Computed values

monoclinic CsFeP4O12 (space group #4) by r2SCAN+U → largest local spin moment inside an integration sphere 4.08 μB, E(best non-AM order) − E(best AM order) -2.7 meV per magnetic atom
Cs2ZrI4Cl2 (space group C2/m) by r2SCAN+rVV10 → EFG V_zz (Cl) 5.10 ×10²¹ V/m², EFG asymmetry (Cl) 0.43, unsigned quadrupole coupling constant (QCC) of Cl 10.1 MHz, position of the highest-frequency peak in the chlorine NQR spectrum 5.19 MHz